Simulation summary

Q: What does r²SCAN with HSE06 band edges give for N on the O site in Pb<sub>6</sub>B<sub>10</sub>O<sub>21</sub> in P-1, #2 (site 2i at 0.26 0.68 0.89) (remark: further charges may be stable)?
A: The number of unpaired electrons in the 0 charge state is 1 and the number of unpaired electrons in the -1 charge state is 0.00.

Task: estimate the HSE06 hybrid DFT result for CaAg<sub>2</sub>Se<sub>2</sub> in P-3m1, #164.
Answer: calculated bandgap energy 1.49 eV

Q: What does r2SCAN meta-GGA give for Zr<sub>2</sub>Zn<sub>16</sub>Al in R3m, #160?
A: The volume is 14.8 A^3/atom.

Q: What does r2SCAN meta-GGA give for La<sub>2</sub>MnNiSi<sub>4</sub> in Amm2, #38?
A: The volume is 18.8 A^3/atom.

Q: What does BEEF-vdW give for W<sub>5</sub>Ge in Cmmm, #65?
A: The volume is 15.9 A^3/atom.

Task: estimate the r2SCAN meta-GGA result for Sc5Mg4Ga in P4/mmm.
Answer: Ga-site V<sub>zz</sub> -2.88 ×10²¹ V/m², η<sub>Q</sub>(Ga) 0.07, abs(C<sub>Q</sub>) for Ga 11.9 MHz and highest NQR transition frequency for Ga 5.97 MHz

Q: What does HSE06 hybrid DFT give for Be on the Si site in 3C-SiC in F-43m, #216 (remark: further charges may be stable)?
A: The emission linewidth at 300 K for hole capture by the -2 charge state is 0.40 eV.

Task: estimate the r²SCAN + spin-orbit coupling result for electrons as charge carriers in foordite SnNb<sub>2</sub>O<sub>6</sub>.
Answer: Seebeck coefficient α for a doping density of 1e+18/cm³ at 900 K -803 uV/K, Seebeck coefficient α for a doping density of 1e+19/cm³ at 900 K -604 uV/K, Seebeck coefficient α for a doping density of 1e+20/cm³ at 900 K -406 uV/K and Seebeck coefficient α for a doping density of 1e+21/cm³ at 900 K -210 uV/K

Task: estimate the r2SCAN meta-GGA result for ZrPd<sub>7</sub>Sb<sub>2</sub> in I4/mmm, #139.
Answer: interband ε<sub>2</sub> at 0.5 eV 43, interband ε<sub>2</sub> at 0.75 eV 41, interband ε<sub>2</sub> at 1 eV 50, interband ε<sub>2</sub> at 1.25 eV 26, interband ε<sub>2</sub> at 1.5 eV 24 and interband ε<sub>2</sub> at 2 eV 31

Q: What does DFT (PBEsol) give for 2H delafossite CuGaO<sub>2</sub>?
A: The formation enthalpy is -1.38 eV atom⁻¹.

Q: What does r²SCAN+rVV10 give for melt-quenched amorphous In<sub>2</sub>O<sub>3</sub>–GeO<sub>2</sub>–ZnO–SnO<sub>2</sub> (32.5 mol% In<sub>2</sub>O<sub>3</sub>, 38.4 mol% GeO<sub>2</sub>, 18.5 mol% ZnO, 10.6 mol% SnO<sub>2</sub>) (remark: a learned potential made the glass)?
A: The density ρ is 6.017 g/cm^3, the E is 97.207 GPa, the mean cation coordination number is 5.123, the average distance between bonded atoms is 2.037 angstrom and the energy of formation from the elements is -1.752 eV atom⁻¹.

Task: estimate the r2SCAN meta-GGA result for a (001)-oriented surface of Ca<sub>2</sub>FeRhO<sub>6</sub> in P-1, #2 (terminated by half a layer of Fe, with O beneath).
Answer: work function Φ 4.39 eV

Q: What does r2SCAN meta-GGA give for ZnInSn in P4/nmm, #129?
A: The electronic DOS in a window of about ±0.2 eV centered on the Fermi energy is 0.385 states/eV per atom.

Q: What does r2SCAN meta-GGA give for NbCu2 in Immm?
A: The wavenumber of the lowest-lying optical phonon at the Brillouin zone centre (negative if imaginary) is 123.2 cm^-1.

Task: estimate the PET-OMAD-S (machine-learned potential) result for SrMg<sub>5</sub>Bi<sub>4</sub> in P-3m1, #164.
Answer: single-crystal elastic constant C44 19.15 GPa, polycrystalline Poisson's ratio ν (Hill average) 0.284, longitudinal sound velocity v<sub>l</sub> (polycrystalline) 3.198 km s⁻¹, polycrystalline transverse sound velocity 1.755 km s⁻¹ and Debye temperature from elastic wave velocities 188.7 K

Experiment gives Cu3As (hexagonal) a density of 7.85 g/cm³.
Q: What does r2SCAN meta-GGA give for hexagonal Cu<sub>3</sub>As in P6<sub>3</sub>cm, #185?
A: The density ρ is 8.27 g/cm^3, the energy above the convex hull of competing phases is 70 meV atom⁻¹, the energy of cohesion is 3.57 eV atom⁻¹ and the electronic DOS g(E<sub>F</sub>) is 0.19 per eV per atom.